Simulation summary

We ran r²SCAN+U fit to orders on LiCrVF6 (P-31c, no. 163) (transition: Curie) and found that its mean-field TC from exchange constants fitted to the energies of magnetic configurations is 95 K, its Weiss temperature θ from a fit to spin-configuration energies is 95 K, its magnon bandwidth W from a fit to the energies of magnetic configurations is 33 meV and its Dsw (energy-mapping method) is 33 meV Å².
When V3O5F (Pc, no. 7) is calculated with r²SCAN+U+rVV10 fit to orders, mean field, the mean-field TC from exchange constants fitted to the energies of magnetic configurations is 248 K.